Simulation summary

r2SCAN+rVV10 gives Sr2B6O11 (#13) a ρ of 2.66 g/cm^3, an energy above the convex hull of competing phases of 128 meV atom⁻¹ and a cohesive energy of 6.59 eV/atom. r2SCAN+rVV10 predicts that amorphous Si0.7B0.18K0.12Ox (remark: a learned potential made the glass) has a mass density of 2.179 g/cm^3, a modulus of elasticity in tension of 46.855 GPa, a mean cation coordination number of 4.136, an average bond length of 1.823 angstrom and a formation energy of -2.854 eV/atom. r2SCAN predicts that In2HfO5 (Pnma) has a ρ of 7.91 g/cm^3, an energy above the convex hull of competing phases of 109 meV atom⁻¹ and a cohesive energy of 5.64 eV/atom. r2SCAN predicts that LaNbO3 (P4/mbm) has a ρ of 7.00 g/cm^3, an energy above the convex hull of competing phases of 223 meV atom⁻¹, a cohesive energy of 6.79 eV/atom and a DOS at EF of 0.42 per eV per atom. r2SCAN+rVV10 gives ordered Mg0.25Zn0.75Sb2O4 (#21) a ρ of 5.67 g/cm^3, an energy above the convex hull of competing phases of 0 meV atom⁻¹ and a cohesive energy of 4.30 eV/atom. r2SCAN+rVV10 predicts that Sr9C28O6 (#147) has a ρ of 3.92 g/cm^3, an energy above the convex hull of competing phases of 67 meV atom⁻¹, a cohesive energy of 6.65 eV/atom and a DOS at EF of 0.24 per eV per atom. r2SCAN+rVV10 predicts that amorphous Zr0.6Sr0.4Ox (remark: a learned potential made the glass) has a mass density of 4.97 g/cm^3. r2SCAN+rVV10 predicts that AuTlI2Br2 (#15) has a ρ of 6.314 g/cm^3, a mean NN distance of 2.686 angstrom, a lattice parameter a of 9.506 angstrom, a lattice constant b of 13.47 angstrom, a lattice parameter c of 7.829 angstrom and a ∠(a, c) of the conventional cell of 121.3 °. r2SCAN+U gives nickel(II) bromate (#4) a ρ of 4.12 g/cm^3 and an energy above the convex hull of competing phases of 87 meV atom⁻¹. r2SCAN predicts that Y2BiSbTe6 (Pm) has a ρ of 6.319 g/cm^3, a mean NN distance of 3.011 angstrom, a lattice parameter a of 8.398 angstrom, a lattice constant b of 4.466 angstrom, a lattice parameter c of 8.946 angstrom and a ∠(a, c) of the conventional cell of 93.81 °. r2SCAN+rVV10 gives Ag2Be2SnS5 (#5) a ρ of 4.42 g/cm^3, an energy above the convex hull of competing phases of 67 meV atom⁻¹ and a cohesive energy of 3.92 eV/atom. r2SCAN gives InIrO (#147) a ρ of 12.16 g/cm^3, an energy above the convex hull of competing phases of 105 meV atom⁻¹ and a DOS at EF of 0.33 per eV per atom.